Calculated properties

r2SCAN+rVV10 predicts that SnZnSb2 in I-42d has a gravimetric heat capacity (T = 300 K) of 0.226 J/(g K).
DFT (r2SCAN) predicts that MgBa2Ge2O7 in P-421m has a gravimetric heat capacity (T = 300 K) of 0.419 J/(g K).
DFT (r2SCAN) predicts that LaPO4 in P21/c has a gravimetric heat capacity (T = 300 K) of 0.439 J/(g K).
DFT (r2SCAN) gives Sc2SeS2 in Immm a gravimetric heat capacity (T = 300 K) of 0.493 J/(g K).
r2SCAN+rVV10 gives HgCd3Te4 in P-43m a gravimetric heat capacity (T = 300 K) of 0.186 J/(g K).
DFT (r2SCAN) gives α-B a gravimetric heat capacity (T = 300 K) of 1.02 J/(g K).
DFT (r2SCAN) predicts that wurtz-stannite FeCu2SiS4 has a gravimetric heat capacity (T = 300 K) of 0.520 J/(g K).
r2SCAN+rVV10 predicts that α-SnO in P4/nmm has a gravimetric heat capacity (T = 300 K) of 0.324 J/(g K).